{"formula": "scandium hafnium oxide ScHf3O", "sg": "Pm-3m, cubic", "xc": "DFT (r2SCAN)", "bulk modulus [GPa]": 126}
{"formula": "gallium aluminum nitride GaAlN2", "sg": "P-4m2, tetragonal", "case": "at 10 GPa", "xc": "DFT (r2SCAN)", "lowest optical phonon at the zone centre (negative if imaginary) [cm⁻¹]": 179.9, "mean lattice thermal conductivity at 300 K [W/(m K)]": 142.8, "lattice thermal conductivity across the c axis at 300 K [W/(m K)]": 165.6, "lattice thermal conductivity along the c axis at 300 K [W/(m K)]": 97.34, "mean lattice thermal conductivity at 300 K with a single isotope of each element [W/(m K)]": 155.8}